Simulation summary

Calculations on the F 1s core level of KHoBeF6 in P21/m with HSE06 yield a core-level-to-VBM binding energy difference of 679.43 eV.
With HSE06, we obtain for the Al 2p3/2 level in cubic ordered In$_{0.25}$Al$_{0.75}$As in P-43m, #215 a core-level-to-VBM binding energy difference of 72.77 eV.
Calculations on the Hg 4f7/2 core level of HgO in P3221 with HSE06 yield a core-level-to-VBM binding energy difference of 97.25 eV.
With HSE06, we obtain for the Se 3d5/2 core level of zinc-blende ZnSe in F-43m a core-level-to-VBM binding energy difference of 52.57 eV.
Calculations on the O 1s core level of Gd3BiO3 in C2/m (reference: IrO2, in space group 136) with r2SCAN yield a core-level-to-VBM binding energy difference of 530.81 eV, a core-level shift (CLS) of 0.81 eV, an initial-state core-level shift of -0.06 eV and a final-state screening contribution to the chemical shift of 0.87 eV.
With r2SCAN, we obtain for the C 1s core level of 15R-SiC in R3m (reference: graphite, in space group 194) a core-level-to-VBM binding energy difference of 281.57 eV, a core-level shift (CLS) of -2.83 eV, an initial-state core-level shift of -2.67 eV and a final-state screening contribution to the chemical shift of -0.16 eV.
Calculations on the Ga 2p level in cubic ordered In$_{0.125}$Ga$_{0.875}$Sb in F-43m, #216 (reference: gallium, in space group 64) with r2SCAN yield a core-level-to-VBM binding energy difference of 1116.85 eV, a core-level shift (CLS) of 0.45 eV, an initial-state core-level shift of 0.06 eV and a final-state screening contribution to the chemical shift of 0.40 eV.
Calculations on the O 1s level in orthorhombic ordered Sn$_{0.875}$Ge$_{0.125}$O$_{2}$ in Immm, #71 (reference: IrO2, in space group 136) with r2SCAN yield a core-level-to-VBM binding energy difference of 528.64 eV, a core-level shift (CLS) of -1.36 eV, an initial-state core-level shift of -3.04 eV and a final-state screening contribution to the chemical shift of 1.67 eV.
With r2SCAN, we obtain for the Ba 3d level in orthorhombic Ba$_{3}$P$_{4}$ in Fdd2, #43 (reference: barium, in space group 229) a core-level-to-VBM binding energy difference of 779.74 eV, a core-level shift (CLS) of -0.76 eV, an initial-state core-level shift of -1.63 eV and a final-state screening contribution to the chemical shift of 0.87 eV.
With r²SCAN+U, we obtain for the Cl 2p3/2 core level of TlCaCo2Cl8 in P-1 a core-level-to-VBM binding energy difference of 198.15 eV.
Calculations on the W 4f level in rhombohedral WS$_{2}$ (reference: tungsten, in space group 229) with r2SCAN yield a core-level-to-VBM binding energy difference of 32.25 eV, a core-level shift (CLS) of 0.85 eV, an initial-state core-level shift of 0.63 eV and a final-state screening contribution to the chemical shift of 0.22 eV.
With r2SCAN, we obtain for the O 1s core level of BaNb2O6 in C2221 (reference: IrO2, in space group 136) a core-level-to-VBM binding energy difference of 527.59 eV, a core-level shift (CLS) of -2.41 eV, an initial-state core-level shift of -3.60 eV and a final-state screening contribution to the chemical shift of 1.19 eV.